DFT results

Compound & Symmetry & Case & Method & Remark & net magnetization [μB/atom] \\
\hline
Hf2Ti2Fe3Ir & P4mm & 2 + 2 superlattice & BEEF-vdW & doubtful: the cells may be in different spin or electronic states, so their differences needn't come from the stated change & 0.02 \\
TmK₃Sb₂ & Ibam, orthorhombic & - & r2SCAN & 4f moments left out & 0.00 \\